Zr-Ta-Mn-Fe compound ZrTaMnFe (space group F-43m, #216)
functional: r2SCAN
mean Bader charge (Zr): 1.36 e
mean Bader charge (Ta): 0.56 e
mean Bader charge (Mn): -0.86 e
mean Bader charge (Fe): -1.06 e

Mg-Zr-Zn-Ga compound MgZrZnGa (space group Pmmm, #47)
functional: r2SCAN
mean Bader charge (Mg): 1.50 e
mean Bader charge (Zr): 1.03 e
mean Bader charge (Zn): -1.13 e
mean Bader charge (Ga): -1.40 e

Ti3Cu2Au (space group P4mm)
functional: r2SCAN
mean Bader charge (Ti): 1.01 e
mean Bader charge (Cu): -0.86 e
mean Bader charge (Au): -1.12 e

lanthanum magnesium gallium germanide LaMgGaGe2 (space group P3m1, #156)
functional: r2SCAN
mean Bader charge (La): 1.52 e
mean Bader charge (Mg): 1.56 e
mean Bader charge (Ga): 0.08 e
mean Bader charge (Ge): -1.58 e

spinel Lu2MgSe4
functional: r2SCAN+rVV10
mean Bader charge (Lu): 1.93 e
mean Bader charge (Mg): 1.66 e
mean Bader charge (Se): -1.38 e

nickel tin telluride Ni9Sn2Te (space group P4/mmm, #123)
functional: r2SCAN
mean Bader charge (Ni): -0.13 e
mean Bader charge (Sn): 0.56 e
mean Bader charge (Te): 0.03 e

Fe-Ni-Pt compound FeNiPt2 (space group P4/mmm, #123)
functional: r2SCAN
mean Bader charge (Fe): 0.80 e
mean Bader charge (Ni): 0.39 e
mean Bader charge (Pt): -0.60 e

Yb-Pt-Al compound YbPtAl (space group Pnma, #62)
functional: r2SCAN
mean Bader charge (Yb): 1.41 e
mean Bader charge (Pt): -2.95 e
mean Bader charge (Al): 1.54 e

Ni-Ir-Ga compound Ni8Ir2Ga (space group C2/m, #12)
functional: r2SCAN
mean Bader charge (Ni): 0.05 e
mean Bader charge (Ir): -0.40 e
mean Bader charge (Ga): 0.42 e

K2BiUO6 (space group P4/m)
functional: r2SCAN
mean Bader charge (K): 0.86 e
mean Bader charge (Bi): 2.32 e
mean Bader charge (U): 2.98 e
mean Bader charge (O): -1.17 e

Ag-Au-Ga compound Ag5Au5Ga2 (space group C2/m, #12)
functional: r2SCAN
mean Bader charge (Ag): 0.17 e
mean Bader charge (Au): -0.42 e
mean Bader charge (Ga): 0.64 e

thallium scandium gallium bromide TlScGa2Br6 (space group R3, #146)
functional: r2SCAN+rVV10
mean Bader charge (Tl): 0.71 e
mean Bader charge (Sc): 1.91 e
mean Bader charge (Ga): 0.69 e
mean Bader charge (Br): -0.67 e

Au-Ga-Sn compound Au6Ga2Sn (space group C2/m, #12)
functional: r2SCAN
mean Bader charge (Au): -0.40 e
mean Bader charge (Ga): 0.76 e
mean Bader charge (Sn): 0.86 e

zirconium aluminum tin carbide Zr4AlSnC2 (space group P-6m2, #187)
functional: r2SCAN
mean Bader charge (Zr): 1.59 e
mean Bader charge (Al): -0.97 e
mean Bader charge (Sn): -0.98 e
mean Bader charge (C): -2.20 e

Rh-Ir-Pt compound Rh2IrPt2 (space group Immm, #71)
functional: r2SCAN
mean Bader charge (Rh): 0.17 e
mean Bader charge (Ir): -0.04 e
mean Bader charge (Pt): -0.15 e

sodium strontium aluminum phosphide NaSr2AlP3 (space group C2/m, #12)
functional: r2SCAN
mean Bader charge (Na): 0.82 e
mean Bader charge (Sr): 1.44 e
mean Bader charge (Al): 2.11 e
mean Bader charge (P): -1.93 e

Sr-Ir-Zn-Ga compound Sr2Ir2ZnGa (space group Ibam, #72)
functional: r2SCAN
mean Bader charge (Sr): 1.31 e
mean Bader charge (Ir): -1.68 e
mean Bader charge (Zn): 0.26 e
mean Bader charge (Ga): 0.48 e

magnesium nickel oxide Mg3Ni5O8 (space group R-3m, #166)
functional: r2SCAN+U
mean Bader charge (Mg): 1.75 e
mean Bader charge (Ni): 1.28 e
mean Bader charge (O): -1.46 e

silver scandium zirconium sulfide Ag2Sc2ZrS6 (space group P-31m, #162)
functional: r2SCAN
mean Bader charge (Ag): 0.52 e
mean Bader charge (Sc): 1.85 e
mean Bader charge (Zr): 2.19 e
mean Bader charge (S): -1.15 e

barium iridium chloride Ba3IrCl2 (space group C2/m, #12)
functional: r2SCAN+rVV10
mean Bader charge (Ba): 1.24 e
mean Bader charge (Ir): -1.94 e
mean Bader charge (Cl): -0.88 e

C16H19OP (space group P2_1, #4)
functional: r2SCAN+rVV10
mean Bader charge (C): -0.15 e
mean Bader charge (H): 0.04 e
mean Bader charge (P): 3.07 e
mean Bader charge (O): -1.52 e

bismuth manganite (BiMnO3) (space group P2_1/c, #14)
functional: r2SCAN+U
mean Bader charge (Bi): 1.94 e
mean Bader charge (Mn): 1.81 e
mean Bader charge (O): -1.25 e

Bi3TaO7 (space group C2221)
functional: r2SCAN
mean Bader charge (Bi): 1.98 e
mean Bader charge (Ta): 3.02 e
mean Bader charge (O): -1.28 e

strontium calcium sulfide SrCa3S4 (space group P4/mmm, #123)
functional: r2SCAN
mean Bader charge (Sr): 1.50 e
mean Bader charge (Ca): 1.53 e
mean Bader charge (S): -1.52 e